First-principles data

* In4Ge5Se4Br2 (R-3m): r2SCAN unit cell volume (hexagonal axes) 1295 Å³, number of atoms in the cell 45